Computed values

With r2SCAN meta-GGA, we obtain for CaNiGe2 (calcium nickel germanide) (space group No. 63) an E_f of -0.57 eV/atom.

Calculations on HfZrBiP (hafnium zirconium bismuth phosphide) (space group No. 187) with r2SCAN meta-GGA yield an E_f of -1.02 eV/atom.

With r²SCAN0, we obtain for scheelite-type gadolinium lithium fluoride an E_f of -4.09 eV/atom.

Calculations on ThCr2Si2-type BaPd2As2 (space group I4/mmm) with PBE0 yield an E_f of -0.87 eV/atom.

Calculations on intermetallic Sc3RhPd2Sn3 (space group No. 189) with r2SCAN meta-GGA yield an E_f of -0.92 eV/atom.

Calculations on PtSc6Se5 (platinum scandium selenide) (space group No. 12) with r2SCAN meta-GGA yield an E_f of -1.75 eV/atom.

Calculations on intermetallic Sc13Ag2 (space group No. 2) with r2SCAN meta-GGA yield an E_f of -0.01 eV/atom.

With r2SCAN meta-GGA, we obtain for Sr3Cu4Zn4 (space group C2/m) an E_f of -0.13 eV/atom.